With DFT-r2SCAN, we obtain for Ge2LiPr [Pnma] an E_f of -0.75 eV atom⁻¹.